{"formula": "HoPo", "sg": "I4/mmm", "case": "+3% biaxial strain in the (001) plane", "xc": "HSE03", "remark": "doubtful: the cells may be in different spin or electronic states, so their differences needn't come from the stated change", "average DOS within approximately ±0.4 eV of the Fermi level [states/eV per atom]": 1.108, "largest atomic spin magnetic moment [μ_B]": 3.101}
{"formula": "Rh2Al5", "sg": "P6_3/mmc", "case": "Rh-site Co (Co_Rh) (9-fold site), 1 in 8", "xc": "r2SCAN", "average DOS within approximately ±0.4 eV of the Fermi level [states/eV per atom]": 0.169}
{"formula": "ScHf4N5", "sg": "C2/m", "xc": "PBEsol", "average DOS within approximately ±0.4 eV of the Fermi level [states/eV per atom]": 0.262}
{"formula": "Ta3Mo3Pt2", "sg": "R32", "xc": "LDA", "average DOS within approximately ±0.4 eV of the Fermi level [states/eV per atom]": 0.988}
{"formula": "V11Mo", "sg": "Immm", "case": "+1.5% uniaxial strain along [010], other dimensions held", "xc": "HSE06", "average DOS within approximately ±0.4 eV of the Fermi level [states/eV per atom]": 1.199}
{"formula": "RhSn2", "sg": "Fm-3m", "xc": "LDA (VWN)", "remark": "doubtful", "average DOS within approximately ±0.4 eV of the Fermi level [states/eV per atom]": 0.433}
{"formula": "hexagonal WC", "sg": "P-6m2", "case": "Cr substituting for W, 1 in 18", "xc": "r2SCAN", "average DOS within approximately ±0.4 eV of the Fermi level [states/eV per atom]": 0.160}
{"formula": "Sc2Ti2GaGe", "sg": "P4mm", "case": "1 + 1 superlattice", "xc": "WC", "average DOS within approximately ±0.4 eV of the Fermi level [states/eV per atom]": 1.057, "largest atomic spin magnetic moment [μ_B]": 0.005}
{"formula": "MnAlSi", "sg": "P4/nmm", "xc": "HSE06", "average DOS within approximately ±0.4 eV of the Fermi level [states/eV per atom]": 0.306, "spin polarization ratio near the Fermi energy [%]": -35.76, "largest atomic spin magnetic moment [μ_B]": 3.593}
{"formula": "A15 Ta3Au", "case": "Au-site Na (Na_Au), 1 in 8", "xc": "PBEsol", "average DOS within approximately ±0.4 eV of the Fermi level [states/eV per atom]": 1.085}
{"formula": "In5AlN3As3", "sg": "P3m1", "case": "+4.5% shear strain between [0001] and [11-20]", "xc": "HSE06", "average DOS within approximately ±0.4 eV of the Fermi level [states/eV per atom]": 0.060}
{"formula": "IrO2", "sg": "Pa-3", "case": "H substituting for O, 12.5% H", "xc": "vdW-DF2", "average DOS within approximately ±0.4 eV of the Fermi level [states/eV per atom]": 0.511}
{"formula": "ScHf2Cr9", "sg": "R-3m", "xc": "r2SCAN", "average DOS within approximately ±0.4 eV of the Fermi level [states/eV per atom]": 0.763}
{"formula": "Zr2WTi2C5", "sg": "R-3m", "xc": "r2SCAN+SOC", "average DOS within approximately ±0.4 eV of the Fermi level [states/eV per atom]": 0.230}
{"formula": "FeCo2Ni2Pt", "sg": "Amm2", "case": "Amm2 order with 57% unlike pairs", "xc": "OFR2", "average DOS within approximately ±0.4 eV of the Fermi level [states/eV per atom]": 0.931, "spin polarization ratio near the Fermi energy [%]": -57.05, "largest atomic spin magnetic moment [μ_B]": 2.870}
{"formula": "Ru3NiAl4", "sg": "Pmmm", "case": "Ni-site Co (Co_Ni), 25% Co", "xc": "HSE06", "average DOS within approximately ±0.4 eV of the Fermi level [states/eV per atom]": 0.347}
{"formula": "ordered Zn0.75Hg0.25Sn2", "sg": "Pm-3m", "xc": "LDA", "remark": "doubtful", "average DOS within approximately ±0.4 eV of the Fermi level [states/eV per atom]": 0.310}
{"formula": "CoIrPt2Cu2", "sg": "C2/m", "case": "1 + 1 superlattice", "xc": "BEEF-vdW", "average DOS within approximately ±0.4 eV of the Fermi level [states/eV per atom]": 0.991, "spin polarization ratio near the Fermi energy [%]": -42.75, "largest atomic spin magnetic moment [μ_B]": 1.869}
{"formula": "Zr4ZnGaC2", "sg": "P-6m2", "case": "Ta substituting for Zr (site 1 of 2), 1 in 16", "xc": "r2SCAN", "average DOS within approximately ±0.4 eV of the Fermi level [states/eV per atom]": 0.498}
{"formula": "alpha-MoB2", "sg": "P6/mmm", "case": "Lu substituting for Mo, 5.56% Lu", "xc": "r2SCAN+SOC", "average DOS within approximately ±0.4 eV of the Fermi level [states/eV per atom]": 0.458}
{"formula": "U2Co3Si", "sg": "P6_3/mmc", "xc": "PBEsol", "average DOS within approximately ±0.4 eV of the Fermi level [states/eV per atom]": 1.571, "spin polarization ratio near the Fermi energy [%]": 3.07, "largest atomic spin magnetic moment [μ_B]": 0.110}
{"formula": "ScIrAu2", "sg": "P4/mmm", "case": "Sc-site Ti (Ti_Sc), 1 in 8", "xc": "HSE06", "average DOS within approximately ±0.4 eV of the Fermi level [states/eV per atom]": 0.180}
{"formula": "HfZr2S2Te2Se2", "sg": "Cm", "xc": "rVV10", "average DOS within approximately ±0.4 eV of the Fermi level [states/eV per atom]": 0.230, "E_mix (ref. HfZr2S2Se4 and HfZr2S2Te4, both Cm) [meV atom⁻¹]": 3.446}
{"formula": "Fe7Ni", "sg": "R-3m", "case": "neutral Fe vacancy defect (v_Fe) (site 2 of 4), 32-atom cell", "xc": "optPBE-vdW", "average DOS within approximately ±0.4 eV of the Fermi level [states/eV per atom]": 1.003, "spin polarization ratio near the Fermi energy [%]": -28.10, "total spin magnetic moment of the cell [μ_B]": 71.07, "largest atomic spin magnetic moment [μ_B]": 2.736}
{"formula": "SrPt4Ag", "sg": "F-43m", "xc": "r2SCAN+SOC", "average DOS within approximately ±0.4 eV of the Fermi level [states/eV per atom]": 0.519}
{"formula": "Zr4CN", "sg": "I4_1md", "xc": "PBEsol", "average DOS within approximately ±0.4 eV of the Fermi level [states/eV per atom]": 0.609, "Hill-averaged shear modulus GH [GPa]": 92.02, "VRH-averaged elastic modulus E [GPa]": 235.0, "elastic modulus C11 [GPa]": 332.9, "elastic modulus C12 [GPa]": 87.18, "elastic modulus C13 [GPa]": 101.2}
{"formula": "MoCu2Al", "sg": "Cmmm", "xc": "rev-vdW-DF2", "average DOS within approximately ±0.4 eV of the Fermi level [states/eV per atom]": 0.303}
{"formula": "Ni5CoCu4Bi2", "sg": "Cm", "xc": "r2SCAN", "remark": "doubtful: it relaxed to a cell whose proportions differ from the given one's by over 8%", "average DOS within approximately ±0.4 eV of the Fermi level [states/eV per atom]": 0.653, "spin polarization ratio near the Fermi energy [%]": -28.95, "largest atomic spin magnetic moment [μ_B]": 2.095}
{"formula": "Ag3ZrSe4", "sg": "Amm2", "xc": "HSE06", "average DOS within approximately ±0.4 eV of the Fermi level [states/eV per atom]": 0.311}
{"formula": "SrCu3", "sg": "C2/m", "case": "neutral N interstitial, 36-atom cell", "xc": "PBEsol", "average DOS within approximately ±0.4 eV of the Fermi level [states/eV per atom]": 0.428}
{"formula": "Ta3W3Au2", "sg": "R-3", "case": "2 + 2 superlattice", "xc": "LDA+SOC", "average DOS within approximately ±0.4 eV of the Fermi level [states/eV per atom]": 0.898}
{"formula": "NbMoS2Se2", "sg": "P3m1", "case": "Sb substituting for Se (next to 3 Nb), 1 in 8", "xc": "rev-vdW-DF2", "average DOS within approximately ±0.4 eV of the Fermi level [states/eV per atom]": 0.348}